compound; symmetry; method; cell volume V [Å³]; number of atoms in the cell; volume per atom [Å³]
cubic RhMn3; Pm-3m; DFT-PBEsol; 44.81; 4; 11.20